Computed values

| Formula | Symmetry | Functional | Calculated band gap with spin-orbit coupling [eV] |
|---|---|---|---|
| HfPd₂Zn | Fm-3m | DFT (r2SCAN) | 0.00 |
| Pd₆Au₂Bi | C2/m | DFT (r2SCAN) | 0.00 |